We ran DFT-LDA on UCuSb (P63/mmc) (remark: doubtful: this method may have relaxed the cell to another structure than the given one) and found that its density of states within about 0.2 eV of the Fermi level is 1.524 states/eV per atom.
We ran HSE06+D3 on filled skutterudite CeRu4P12 and found that its calculated least direct gap is 0.44 eV. When it is measured, the optical gap is 0.2 eV (filled skutterudite, optical).
We ran GGA-PBEsol on Rb2PtF4Cl2 (I4/mmm) and found that its mean electron effective mass is 0.82 m_e.
We ran r2SCAN+U on Mg6CrVO8 (P4/mmm) and found that its elastic constant (C11) is 298 GPa, its elastic constant (C12) is 90.2 GPa, its elastic constant (C13) is 115 GPa, its elastic constant (C33) is 307 GPa, its elastic constant (C44) is 128 GPa and its elastic constant (C66) is 122 GPa.
We ran r²SCAN on Y3Sc3IrTe2 (P-62m) and found that its field gradient Vzz (Y) is -6.06 ×10²¹ V/m², its field gradient's asymmetry (Y) is 0.72, its field gradient Vzz (Sc) is -2.39 ×10²¹ V/m², its field gradient's asymmetry (Sc) is 0.89, its quadrupole coupling size (Sc) is 12.7 MHz and its highest NQR line (Sc) is 2.49 MHz.
When CaAu2Bi (Amm2) is calculated with r²SCAN, the field gradient Vzz (Ca) is -1.02 ×10²¹ V/m², the field gradient's asymmetry (Ca) is 0.32, the quadrupole coupling size (Ca) is 1.00 MHz, the highest NQR line (Ca) is 0.213 MHz, the field gradient Vzz (Bi) is -19.4 ×10²¹ V/m² and the field gradient's asymmetry (Bi) is 0.92.
We ran optB88-vdW on Cr3Pt12Al (P4/mmm) and found that its density of states within about 0.4 eV of the Fermi level is 0.973 states/eV per atom, its spin polarisation near the Fermi level is 51.03 % and its largest spin moment on one atom is 2.631 μB.
We ran HSE06 + spin-orbit coupling on the junction between Al0.25Ga0.75As0.125P0.875 and GaP, (110) orientation, at the in-plane lattice constant of GaP and found that its electron barrier from the first layer into the second is 0.161 eV, its hole barrier from the first layer into the second is -0.021 eV, its calculated first layer's gap is 2.078 eV and its calculated second layer's gap is 2.218 eV.
We ran r2SCAN+rVV10 on Cs2V2Te2S (Cmmm) and found that its calculated band gap is 0.82 eV.
We ran r2SCAN+rVV10 on Li2Mg[B6O7(OH)6]2·2H2O (P-1) and found that its quadrupole coupling size (Mg) is 9.29 MHz and its highest NQR line (Mg) is 2.64 MHz.
When GeAs4Se8 (F-43m) is calculated with r2SCAN+rVV10, the vibrational free energy (50 K) is 24 meV/atom, the vibrational free energy (100 K) is 18 meV/atom, the vibrational free energy (200 K) is -8 meV/atom, the vibrational free energy (298 K) is -44 meV/atom, the vibrational free energy (600 K) is -200 meV/atom and the vibrational free energy (1000 K) is -466 meV/atom.
When Nb4ZnAlC2 (P-6m2) is calculated with GGA-PBEsol, the formation energy is -0.51 eV/atom.